Ca2MnNb2O8 (C2/c) by r2SCAN+U -> formation energy -3.0 eV/atom
Fe2(CH4N2S)2(NO)4(S2O3) (P-1) by r2SCAN+rVV10 -> formation energy -0.4 eV/atom